r2SCAN+rVV10 with HSE06 band edges predicts that a tin vacancy defect in MgIn2SnAs4 [I-42m] has a zero phonon line (hole capture at charge +1) of 0.60 eV, a relaxation energy (hole capture at charge +1) of 0.56 eV, a mean phonon energy (hole capture at charge +1) of 10 meV, a lower bound on the Huang Rhys factor (hole capture at charge +1) of 53.2 and a classical barrier to nonradiative capture (hole capture at charge +1) of 0.00 eV.
r2SCAN+rVV10 with HSE06 band edges predicts that Sb on Te's site in Sn2TeSe6 [C2/m] has a zero phonon line (electron capture at charge 0) of 0.37 eV and a relaxation energy (electron capture at charge 0) of 0.17 eV.
HSE06 predicts that a native carbon interstitial in cubic diamond (carbon) has a zero phonon line (hole capture at charge -1) of 3.53 eV and a mean phonon energy (hole capture at charge -1) of 111 meV.
r2SCAN with HSE06 band edges predicts that substitutional sulfur on the chlorine site in calcium hydroxychloride [P63mc] (remark: further charges may be stable) has a zero phonon line (electron capture at charge 0) of 4.25 eV.
r2SCAN+rVV10 with HSE06 band edges predicts that N on Se's site in AgInSeS [Cc] has a zero phonon line (electron capture at charge 0) of 0.74 eV, a relaxation energy (electron capture at charge 0) of 0.15 eV, a mean phonon energy (electron capture at charge 0) of 34 meV, a lower bound on the Huang Rhys factor (electron capture at charge 0) of 4.5, a classical barrier to nonradiative capture (electron capture at charge 0) of 0.56 eV and an emission peak if radiative (electron capture at charge 0) of 0.58 eV.
r2SCAN with HSE06 band edges gives a bismuth vacancy defect in monazite-type bismuth arsenate a zero phonon line (electron capture at charge -2) of 3.46 eV, a relaxation energy (electron capture at charge -2) of 1.35 eV, a mean phonon energy (electron capture at charge -2) of 57 meV, a classical barrier to nonradiative capture (electron capture at charge -2) of 0.82 eV, an emission peak if radiative (electron capture at charge -2) of 2.10 eV and an emission width at 300 K (electron capture at charge -2) of 0.73 eV.
r2SCAN with HSE06 band edges gives substitutional titanium on the tantalum site in gamma-Ba4Ta2O9 [P63/m] a zero phonon line (electron capture at charge 0) of 4.05 eV, a relaxation energy (electron capture at charge 0) of 1.30 eV, a mean phonon energy (electron capture at charge 0) of 46 meV, a lower bound on the Huang Rhys factor (electron capture at charge 0) of 28.0, a classical barrier to nonradiative capture (electron capture at charge 0) of 1.47 eV and an emission peak if radiative (electron capture at charge 0) of 2.76 eV.
r2SCAN with HSE06 band edges predicts that Zr on Sm's site in CsSm(CO3)2 [C2/c] has a zero phonon line (hole capture at charge 0) of 4.30 eV, a relaxation energy (hole capture at charge 0) of 0.99 eV, a mean phonon energy (hole capture at charge 0) of 92 meV, a classical barrier to nonradiative capture (hole capture at charge 0) of 2.76 eV, an emission peak if radiative (hole capture at charge 0) of 3.31 eV and an emission width at 300 K (hole capture at charge 0) of 0.73 eV.